DFT results

tetragonal FeCo₃Al₄ [P4/mmm] by DFT (r2SCAN) → colour CIELAB (L*) 76, colour CIELAB (a*) -1, colour CIELAB (b*) 7, colour CIELAB (C*) 7